DFT results

compound; symmetry; method; remark; result
AlGeSe; R-3m; r2SCAN + SOC; The undoped crystal's own electrons and holes change the coefficient by 10 μV/K or more up to 10¹⁸ per cm³ at 900 K, and the second set's often at heavier doping and lower temperature too. Those values hang on the gap, and on giving electrons and holes the same relaxation time. r2SCAN usually makes a gap too narrow. HSE06 gives these bands a gap of 1.27 eV; undoped Seebeck coefficient at 600 K 116 μV K⁻¹
CaGa2P2; P6_3/mmc; r2SCAN + SOC; The undoped crystal's own electrons and holes change the coefficient by 10 μV/K or more up to 10¹⁸ per cm³ at 600 K and up to 10¹⁹ at 900 K, and the second set's often at heavier doping and lower temperature too. Those values hang on the gap, and on giving electrons and holes the same relaxation time. r2SCAN usually makes a gap too narrow. HSE06 gives these bands a gap of 0.76 eV; "undoped Seebeck coefficient at room temperature 153 μV K⁻¹; undoped Seebeck coefficient at 600 K 30 μV K⁻¹"